PdScGe in P-6m2 by DFT (r2SCAN) => ρλ figure of merit along the worst transport axis 24.3 ×10⁻¹⁶ Ω m²
ZnPtPdLa2 in P2_1/m by DFT (r2SCAN) => ρλ figure of merit along the worst transport axis 30.9 ×10⁻¹⁶ Ω m²
OsKP in P4/nmm by r2SCAN+rVV10 => ρλ figure of merit along the worst transport axis 131 ×10⁻¹⁶ Ω m², spin polarization of the current 17 %
AlCo2La6 in Immm by DFT (r2SCAN) => ρλ figure of merit along the worst transport axis 34.2 ×10⁻¹⁶ Ω m²
IrGaAl4 in I41/amd by DFT (r2SCAN) => ρλ figure of merit along the worst transport axis 15.6 ×10⁻¹⁶ Ω m²
AlW4Nb5 in P4/mmm by DFT (r2SCAN) => ρλ figure of merit along the worst transport axis 25.5 ×10⁻¹⁶ Ω m²
MgScGe in P-62m by DFT (r2SCAN) => ρλ figure of merit along the worst transport axis 56.8 ×10⁻¹⁶ Ω m², spin polarization of the current 38 %
Ni5Rh5Ir2 in C2/m by DFT (r2SCAN) => ρλ figure of merit along the worst transport axis 11.1 ×10⁻¹⁶ Ω m², spin polarization of the current -30 %
InNiEr in P-62m by DFT (r2SCAN) => ρλ figure of merit along the worst transport axis 21.2 ×10⁻¹⁶ Ω m²
Ag2PtMg8 in C2/m by DFT (r2SCAN) => ρλ figure of merit along the worst transport axis 16.1 ×10⁻¹⁶ Ω m²
Zn3Fe5 in Cmmm by DFT (r2SCAN) => ρλ figure of merit along the worst transport axis 14.5 ×10⁻¹⁶ Ω m², spin polarization of the current 59 %
ordered PtGe0.75Si0.25 in Pm by DFT (r2SCAN) => ρλ figure of merit along the worst transport axis 23.0 ×10⁻¹⁶ Ω m²
BiIn2Mg2 in P4/mbm by r2SCAN+rVV10 => ρλ figure of merit along the worst transport axis 15.2 ×10⁻¹⁶ Ω m²
Pd7Bi3 in C2/m by DFT (r2SCAN) => ρλ figure of merit along the worst transport axis 19.8 ×10⁻¹⁶ Ω m²
ScAsTe in P4/nmm by DFT (r2SCAN) => ρλ figure of merit along the worst transport axis 46.6 ×10⁻¹⁶ Ω m²
La5BaP6 in C2/m by r2SCAN+rVV10 => ρλ figure of merit along the worst transport axis 31.1 ×10⁻¹⁶ Ω m²
K4IO6 in R-3c by DFT (r2SCAN) => ρλ figure of merit along the worst transport axis 274 ×10⁻¹⁶ Ω m², spin polarization of the current -100 %
Zr6AlO in R-3 by DFT (r2SCAN) => ρλ figure of merit along the worst transport axis 23.8 ×10⁻¹⁶ Ω m²
Mo3NbTa2 in P4/mmm by DFT (r2SCAN) => ρλ figure of merit along the worst transport axis 9.21 ×10⁻¹⁶ Ω m²
In2ZnPtBa in P4/nmm by DFT (r2SCAN) => ρλ figure of merit along the worst transport axis 36.7 ×10⁻¹⁶ Ω m²
RuLa3Ca in Pmmm by DFT (r2SCAN) => ρλ figure of merit along the worst transport axis 26.8 ×10⁻¹⁶ Ω m²
GaCuTi6 in P4/mmm by DFT (r2SCAN) => ρλ figure of merit along the worst transport axis 28.5 ×10⁻¹⁶ Ω m²
Pt6Cu5Si in Immm by DFT (r2SCAN) => ρλ figure of merit along the worst transport axis 12.3 ×10⁻¹⁶ Ω m²
Sc4Ag3In2 in C2/m by DFT (r2SCAN) => ρλ figure of merit along the worst transport axis 28.7 ×10⁻¹⁶ Ω m²